Simulation summary

Within r2SCAN+U, K2CoV2O7 [P-421m] is found to have a field gradient Vzz (K) of -1.12 ×10²¹ V/m², a field gradient's asymmetry (K) of 0.32, a quadrupole coupling size (K) of 1.63 MHz, a highest NQR line (K) of 0.829 MHz, a field gradient Vzz (Co) of 5.47 ×10²¹ V/m² and a field gradient's asymmetry (Co) of 0.00.
Within r2SCAN with HSE06 band edges, Va_O in Ba4B2ON4 [Cmce, No. 64] (remark: further charges may be stable) is found to have a unpaired electrons (charge +2) of 0.00, a unpaired electrons (charge +1) of 1 and a unpaired electrons (charge 0) of 0.00.
A neutral W-on-Mo antisite (site 4 of 4) in W2Mo4C5Si [P3m1] (48-atom cell, from the pure elements) was studied in HSE (remark: doubtful: it includes the strain energy of another functional's geometry), where its defect formation energy equals -0.07 eV.
Ba4RhO2 (barium rhodium oxide) [Cmcm, No. 63] was studied in r2SCAN+rVV10, where its energy of formation equals -1.61 eV per atom.